compound	space group	system	functional	result
cubic PtBaSi (100)	P2_13	top layer Si, then Ba	DFT (r2SCAN)	surface relaxation Δz of the outer Si atoms (relative to the slab center, outward positive) -0.10 Å
rhombohedral ScBi3S6 (21-34)	R-3	top layer Bi2S3, then S	r2SCAN+rVV10	surface relaxation Δz of the outer Bi atoms (relative to the slab center, outward positive) -0.11 Å
tetragonal lanthanum(III) molybdate (La2Mo3O12)	P-42_1m	(001) slab, top layer O, then Mo	DFT (r2SCAN)	surface relaxation Δz of the outer O atoms (relative to the slab center, outward positive) -0.03 Å
orthorhombic Co5Ge3 (110)	Cmmm	top layer half a plane of CoGe, then Co	DFT (r2SCAN)	surface relaxation Δz of the outer Ge atoms (relative to the slab center, outward positive) 0.02 Å; surface relaxation Δz of the outer Co atoms (relative to the slab center, outward positive) -0.33 Å
monoclinic MoY2O6 (110)	C2/c	top layer half a plane of O, then O, O, Mo, 2 O, Y, half a plane of O and Y	DFT (r2SCAN)	surface relaxation Δz of the outer O atoms (relative to the slab center, outward positive) -0.07 Å
tetragonal V5SiB2 (101)	I4/mcm	top layer half a plane of V, then V and B	DFT (r2SCAN)	surface relaxation Δz of the outer V atoms (relative to the slab center, outward positive) -0.14 Å
monoclinic TaFeSr2O6 (010)	P2_1/c	top layer 2 O, then Sr2FeTaO2	r2SCAN+U	surface relaxation Δz of the outer O atoms (relative to the slab center, outward positive) -0.32 Å
tetragonal ZnPrSbO (101)	P4/nmm	top layer Sb, then ZnO	DFT (r2SCAN)	surface relaxation Δz of the outer Sb atoms (relative to the slab center, outward positive) 0.22 Å